DFT results

Within r²SCAN, B2 Fe2 Ti1 (I4/mmm) is found to have a saturation magnetisation μ_0M_s of 0.93 T and an electron spin polarisation at εF of 14 %. Within r²SCAN, Al4 Ir2 Mn1 (R-3m) is found to have a saturation magnetisation μ_0M_s of 0.37 T and an electron spin polarisation at εF of -29 %. Within r²SCAN, Li1 Nb8 O14 (Pbam) is found to have a saturation magnetisation μ_0M_s of 0.042 T and an electron spin polarisation at εF of -79 %. Within r²SCAN+rVV10, Cs1 S1 Se1 U1 (R3m) is found to have a saturation magnetisation μ_0M_s of 0.28 T and an electron spin polarisation at εF of 100 %. Fe1 O8 Tc2 (C2/m) was studied in r²SCAN+rVV10, where its saturation magnetisation μ_0M_s equals 0.30 T and its electron spin polarisation at εF equals -100 %. Within r²SCAN, Hf1 Nb1 Ru2 (P4/mmm) is found to have a saturation magnetisation μ_0M_s of 0.049 T and an electron spin polarisation at εF of 35 %. Ce2Ni2Sn (Immm) was studied in r²SCAN, where its saturation magnetisation μ_0M_s equals 0.22 T and its electron spin polarisation at εF equals 76 %. Cl6 Co1 Ir1 K1 (C2) was studied in r²SCAN+U+rVV10, where its saturation magnetisation μ_0M_s equals 0.15 T. Within r²SCAN, Ag4 Ba3 Ca2 (C2/m) is found to have a saturation magnetisation μ_0M_s of 0.021 T and an electron spin polarisation at εF of 13 %. Within r²SCAN, Al3 Co3 Si1 (R-3m) is found to have a saturation magnetisation μ_0M_s of 0.19 T and an electron spin polarisation at εF of 20 %. Within r²SCAN+rVV10, Br6 Cs1 Na1 Nb1 (P-31c) is found to have a saturation magnetisation μ_0M_s of 0.033 T. Ni9 Pd2 Pt1 (P4/mmm) was studied in r²SCAN, where its saturation magnetisation μ_0M_s equals 0.69 T and its electron spin polarisation at εF equals -77 %. Within r²SCAN, Li3 Mn2 Se6 U1 (C2/m) is found to have a saturation magnetisation μ_0M_s of 0.51 T. Cu1 Mn1 S4 Zr1 (Imma) was studied in r²SCAN, where its saturation magnetisation μ_0M_s equals 0.35 T and its electron spin polarisation at εF equals 99 %. Within r²SCAN, TiCo3H (Pm-3m) is found to have a saturation magnetisation μ_0M_s of 0.45 T and an electron spin polarisation at εF of -90 %. Within r²SCAN, Au1 Mn1 Zn1 (I4mm) is found to have a saturation magnetisation μ_0M_s of 1.09 T and an electron spin polarisation at εF of 20 %.